r²SCAN+rVV10 predicts that RbGeI₃ (#62) has a calculated smallest valence-to-conduction band separation at the same k-point of 2.41 eV and a bandgap calculated with spin–orbit coupling (SOC) of 2.19 eV.
DFT (r2SCAN) gives Zr₄N₅ (#79) an atomic volume of 13.1 A^3/atom.